* three-coordinate oxygen vacancy neighboring lanthanum in HfO2 at a relative chemical potential Δμ(O) of −3.9 eV: VASP (PBEsol, Makov-Payne) (remark: Fermi level 2 eV below the conduction edge) E_form 2.10 eV